Calculations on Co3NiGe2 (Pm) with PBEsol yield a unit cell volume (12 atoms) of 134.2 Å³. With PBEsol, we obtain for WNiSe4 (P2/c) a unit cell volume (Z = 2) of 221.5 Å³ and a volume per atom of 18.46 Å³. Calculations on PtRu3 (Pm-3m) with LDA yield a unit cell volume (4 atoms) of 53.67 Å³. Calculations on hexagonal Y2O3 (P-3m1) with LDA yield a unit cell volume of 64.22 Å³, a number of formula units Z of 1 and a volume per atom of 12.84 Å³. With HSE06, we obtain for Bi2TlO6 (P4_2/mnm) a unit cell volume (18 atoms) of 258.5 Å³. With PET-MAD-S 1.6 (machine-learned potential), we obtain for GaCuO2 (C2/m) a unit cell volume (8 atoms) of 87.24 Å³ and a volume per atom of 10.91 Å³. Calculations on AgInTe2 (Pmc21) with r2SCAN yield a unit cell volume of 272.3 Å³ and a number of atoms in the cell of 8. With PET-OMAD-S (machine-learned potential), we obtain for WHfO5 (C2/m) a unit cell volume (Z = 4) of 392.7 Å³. With LDA, we obtain for VIr (Pm-3m) (remark: doubtful) a unit cell volume of 26.77 Å³ and a number of atoms in the cell of 2. Calculations on wurtzite-derived Mg2PN3 with r2SCAN yield a unit cell volume (Z = 4) of 258.7 Å³. Calculations on MnFe6 (C2/m) with MACE-MPA-0 (machine-learned potential) (remark: not the ground state) yield a unit cell volume (Z = 2) of 151.5 Å³. Calculations on InGaF4 (C2/c) with PET-MAD-S 1.6 (machine-learned potential) yield a unit cell volume of 339.8 Å³ and a number of atoms in the cell of 24. With SCAN+rVV10, we obtain for MgSc2Ir (P4/mmm) a unit cell volume (Z = 1) of 80.17 Å³. Calculations on AgGa4AlSe8 (P-42m) with PBEsol yield a unit cell volume (Z = 1) of 338.5 Å³. Calculations on ZrCo6Ge4Si2 (P-6m2) with PBEsol yield a unit cell volume of 162.0 Å³ and a number of formula units Z of 1. Calculations on bcc Fe (Im-3m) with PBE yield a unit cell volume of 22.82 Å³ and a number of atoms in the cell of 2. Calculations on CoSm2BaO5 (Immm) with r²SCAN+U yield a unit cell volume (18 atoms) of 262.1 Å³ and a volume per atom of 14.56 Å³. Calculations on MoCrO4 (I4_1md) with r²SCAN+U yield a unit cell volume (24 atoms) of 254.4 Å³ and a volume per atom of 10.60 Å³. Calculations on Pb5STeSe3 (Imm2) with HSE06 yield a unit cell volume of 597.4 Å³, a number of formula units Z of 2 and a volume per atom of 29.87 Å³. Calculations on Pb4SnSeTe4 (I4/mmm) with r2SCAN yield a unit cell volume of 669.8 Å³ and a number of formula units Z of 2. Calculations on NiCo6Ti5 (Immm) with MACE-MPA-0 (machine-learned potential) yield a unit cell volume of 304.1 Å³, a number of formula units Z of 2 and a volume per atom of 12.67 Å³. With r2SCAN, we obtain for Al a unit cell volume (4 atoms) of 63.20 Å³. Calculations on InRu3Ti4 (P4/mmm) with r2SCAN yield a unit cell volume (Z = 1) of 123.4 Å³. Calculations on Pt2SSe3 (P2/m) with PBE+D3(BJ) yield a unit cell volume (12 atoms) of 230.1 Å³. With SOGGA, we obtain for Mn2RbCsBr6 (P-6m2) (remark: not the ground state) a unit cell volume of 305.6 Å³ and a number of atoms in the cell of 10. With r2SCAN, we obtain for Tl4CsF5 (I4/mmm) a unit cell volume (Z = 2) of 466.0 Å³. With SevenNet-l3i5 (machine-learned potential), we obtain for CdKRbCsF5 (Imm2) a unit cell volume of 385.2 Å³ and a number of atoms in the cell of 18. With PBEsol, we obtain for Al4PAs2Sb (R3m) a unit cell volume (hexagonal axes, 24 atoms) of 570.4 Å³. Calculations on MnCuSe2 (R3m) with r2SCAN yield a unit cell volume (hexagonal axes) of 238.9 Å³, a number of atoms in the cell of 12 and a volume per atom of 19.91 Å³. Calculations on InAgNi4 (Cmmm) with OFR2 yield a unit cell volume (12 atoms) of 154.1 Å³. Calculations on Ta4ScGe3 (I4/mcm) with r2SCAN yield a unit cell volume of 539.5 Å³, a number of atoms in the cell of 32 and a volume per atom of 16.86 Å³. Calculations on ZnRuNi2N (P4/mmm) with r2SCAN yield a unit cell volume of 55.65 Å³ and a number of formula units Z of 1.